Computed values

Formula, Space group, Method, Colour CIELAB (L*), Colour CIELAB (a*), Colour CIELAB (b*), Colour CIELAB (C*)
AlGaY₂C, "P4/mmm, tetragonal", r2SCAN, 80, 3, 2, 4
Sn₃InPt₂Ca₂, "Cm, monoclinic", r2SCAN, 78, -1, -1, 1
In₅Ni₂Ca, "Immm, orthorhombic", r2SCAN, 79, 4, -3, 5
La2InGe2, P4/mbm, r2SCAN, 78, 0.00, 4, 4
KI₄, "P1, triclinic", r²SCAN+rVV10, 60, 1, 7, 7
Ti2PdPt9, P4/mmm, r2SCAN, 85, 0.00, 0.00, 0.00
Al₂Ga₂Ce, "I4/mmm, tetragonal", r2SCAN, 79, 1, -3, 3
PdNiY₂, "Pmc2₁, orthorhombic", r2SCAN, 78, 0.00, 4, 4
AuAg₂Sc, "I4̄m2, tetragonal", r2SCAN, 74, 2, 6, 7
Sc2Pd3Au2, C2/m, r2SCAN, 74, 1, 0.00, 1
Pd₆La₅, "Cmmm, orthorhombic", r2SCAN, 74, 1, 1, 2
La₂NF, "R3̄m, rhombohedral", r2SCAN, 82, -9, 49, 50
Co₂NbB₂, "I4/mmm, tetragonal", r2SCAN, 79, 0.00, 7, 7
SnMgCa₃, "Cmcm, orthorhombic", r2SCAN, 80, -1, 2, 2
AgCoSe2, C2/m, r2SCAN, 73, -3, 8, 9
Sn₄Au₃PtSr₂, "P4̄m2, tetragonal", r2SCAN, 80, 0.00, 11, 11